Computed values

Crystal; Space group; Functional; Energy above the ground-state hull [meV/atom]; E_coh per atom [eV per atom]; ρ [g cm⁻³]; Energy of formation including the spin-orbit interaction [eV per atom]
Rb₃Np₂PuS₆; No. 12; r2SCAN+rVV10; 0.0; 4.81; 5.67; -1.898